Na2CuAsS4 (space group I-42m) / PET-OMat-S (machine-learned potential) / cell volume V (Z = 2) 374.5 Å³ / volume per atom 23.40 Å³
monoclinic MoAl2 (space group P2/m) / r2SCAN / cell volume V 91.54 Å³ / number of formula units Z 2
Janus SnSSe (space group P3m1) / SevenNet-l3i5+D3(BJ) (machine-learned potential) / cell volume V (Z = 1) 73.40 Å³
orthorhombic Rb4AuI2Cl (space group Cmmm) / r2SCAN / cell volume V 730.7 Å³ / number of formula units Z 2 / volume per atom 45.67 Å³
tetragonal Er2Pt9Ga3 (space group I4/mmm) / r2SCAN / cell volume V 892.1 Å³ / number of formula units Z 4
orthorhombic Cu6Ag2Ge (space group Imm2) / r2SCAN / cell volume V (18 atoms) 239.4 Å³
Gd2Sn2O7 (space group Fd-3m) / r2SCAN / cell volume V (88 atoms) 1150 Å³
monoclinic Sn2SiGeN4 (space group Cm) / PET-OMat-S (machine-learned potential) / cell volume V 218.4 Å³ / number of formula units Z 2